- Hf3Cu2In3 in P-62m, No. 189: r²SCAN In 5p orbital occupancy per atom 2.4, normalized first moment of the occupied In 5p projected density of states about E_F -3.07 eV
- Y4GaGeN in Cmcm, No. 63: r²SCAN Ge 4s orbital occupancy per atom 1.4, normalized first moment of the occupied Ge 4s projected density of states about E_F -8.45 eV, Ge 4p orbital occupancy per atom 3.3, normalized first moment of the occupied Ge 4p projected density of states about E_F -2.16 eV, N 2p orbital occupancy per atom 4.1, normalized first moment of the occupied N 2p projected density of states about E_F -3.97 eV
- LaCu2GeP in P4/nmm: r²SCAN La 5d orbital occupancy per atom 2.3, La 4f orbital occupancy per atom 0.2, normalized first moment of the occupied La 4f projected density of states about E_F -2.25 eV, Cu 3d orbital occupancy per atom 9.7, normalized first moment of the occupied Cu 3d projected density of states about E_F -3.69 eV, Ge 4s orbital occupancy per atom 1.5
- Mn2CoPd in P4/mmm, No. 123: r²SCAN Mn 3d orbital occupancy per atom 5.6, normalized first moment of the occupied Mn 3d projected density of states about E_F -2.20 eV, Co 3d orbital occupancy per atom 7.9, normalized first moment of the occupied Co 3d projected density of states about E_F -1.58 eV, Pd 4d orbital occupancy per atom 9.4, normalized first moment of the occupied Pd 4d projected density of states about E_F -3.29 eV
- HfTi2P in Cmcm, No. 63: r²SCAN Hf 5d orbital occupancy per atom 3.2, normalized first moment of the occupied Hf 5d projected density of states about E_F -1.74 eV, Ti 3d orbital occupancy per atom 2.9, normalized first moment of the occupied Ti 3d projected density of states about E_F -1.43 eV, P 3p orbital occupancy per atom 3.8, normalized first moment of the occupied P 3p projected density of states about E_F -4.33 eV
- shandite-type Ni3Tl2S2: r²SCAN Ni 3d orbital occupancy per atom 8.8, normalized first moment of the occupied Ni 3d projected density of states about E_F -1.93 eV, Tl 6s orbital occupancy per atom 1.6, normalized first moment of the occupied Tl 6s projected density of states about E_F -6.47 eV, Tl 6p orbital occupancy per atom 1.7, S 3p orbital occupancy per atom 4.5
- Pd2Pt6In in C2/m, No. 12: r²SCAN In 5p orbital occupancy per atom 2.1, normalized first moment of the occupied In 5p projected density of states about E_F -4.68 eV
- HfZrNiP in P2_1/m, No. 11: r²SCAN P 3p orbital occupancy per atom 3.8, normalized first moment of the occupied P 3p projected density of states about E_F -4.40 eV
- BaCuTe2O7 in Ama2, No. 40: r²SCAN Ba 5p orbital occupancy per atom 5.9, centroid of the occupied Ba 5p PDOS (E_VBM = 0) -10.81 eV, Cu 3d orbital occupancy per atom 9.2, centroid of the occupied Cu 3d PDOS (E_VBM = 0) -1.89 eV, Te 5s orbital occupancy per atom 1.0, centroid of the occupied Te 5s PDOS (E_VBM = 0) -9.44 eV
- Cu2Au2Zn7 in C2/m: r²SCAN Cu 3d orbital occupancy per atom 9.8, normalized first moment of the occupied Cu 3d projected density of states about E_F -3.49 eV, Au 5d orbital occupancy per atom 9.8, normalized first moment of the occupied Au 5d projected density of states about E_F -5.31 eV, Zn 3d orbital occupancy per atom 10, normalized first moment of the occupied Zn 3d projected density of states about E_F -7.73 eV
- C10H5FN2 in P-1: r²SCAN+rVV10 F 2p orbital occupancy per atom 5.3, centroid of the occupied F 2p PDOS (E_VBM = 0) -5.71 eV
- Sc5NiPt4 in P4/mmm, No. 123: r²SCAN Sc 3d orbital occupancy per atom 1.8, normalized first moment of the occupied Sc 3d projected density of states about E_F -2.90 eV, Ni 3d orbital occupancy per atom 8.9, normalized first moment of the occupied Ni 3d projected density of states about E_F -2.01 eV, Pt 5d orbital occupancy per atom 9.0, normalized first moment of the occupied Pt 5d projected density of states about E_F -3.87 eV
- Ca3W3N5 in P-1, No. 2: r²SCAN W 5d orbital occupancy per atom 4.3, normalized first moment of the occupied W 5d projected density of states about E_F -3.89 eV, N 2p orbital occupancy per atom 4.3, normalized first moment of the occupied N 2p projected density of states about E_F -4.85 eV
- Rb2NaBiCl6 in P2_1/c, No. 14: r²SCAN+rVV10 Rb 4p orbital occupancy per atom 6.0, centroid of the occupied Rb 4p PDOS (E_VBM = 0) -8.76 eV, Bi 6s orbital occupancy per atom 2.0, centroid of the occupied Bi 6s PDOS (E_VBM = 0) -8.60 eV, Bi 6p orbital occupancy per atom 1.8, Cl 3p orbital occupancy per atom 5.6
- KTlBeCl4 in P2_1/m, No. 11: r²SCAN+rVV10 K 3p orbital occupancy per atom 6.0, centroid of the occupied K 3p PDOS (E_VBM = 0) -11.45 eV, Tl 6s orbital occupancy per atom 1.9, centroid of the occupied Tl 6s PDOS (E_VBM = 0) -2.54 eV, Tl 6p orbital occupancy per atom 0.7, Cl 3p orbital occupancy per atom 5.5
- La3Fe in Cmcm, No. 63: r²SCAN La 5d orbital occupancy per atom 2.4, normalized first moment of the occupied La 5d projected density of states about E_F -1.18 eV, La 4f orbital occupancy per atom 0.1, normalized first moment of the occupied La 4f projected density of states about E_F -0.93 eV, Fe 3d orbital occupancy per atom 6.7, normalized first moment of the occupied Fe 3d projected density of states about E_F -2.34 eV